Simulation summary

When Cu5Fe3S6Cl2 in P63mc is calculated with r2SCAN meta-GGA, the volume of the conventional unit cell is 1178 Å³, the number of atoms in the cell is 64 and the volume per atom is 18.41 Å³.